First-principles data

- KPdCl2F (P4/mmm): r²SCAN me* in the ab plane 0.99 m_e, electron effective mass along the c axis 0.71 m_e
- LaBO3 (lanthanum borate) (P-1): r²SCAN me* (7° from [10−1]) 11 m_e, me* (21° from [111]) 15 m_e, electron effective mass at 10° from the b axis 19 m_e
- Y(OH)2Cl (P21/m): r²SCAN+rVV10 me* (7° from [101]) 0.85 m_e, effective electron mass in the b direction 0.97 m_e, me* (11° from [10−1]) 2.0 m_e
- W3MoSe4S4 (P3m1): r²SCAN+rVV10 me* in the ab plane 0.43 m_e